compound & method & remark & result \\
\hline
Mg2Si (111) (Fm-3m) with a Pd (110) (Fm-3m) overlayer & r2SCAN+rVV10 with HSE06 band edges & this method failed a lab check: a barrier's change between two metals on one substrate & electron barrier 0.26 eV; hole barrier 0.28 eV \\
YZn on GaN(10-10) & r²SCAN & - & interface energy -0.99 J/m² \\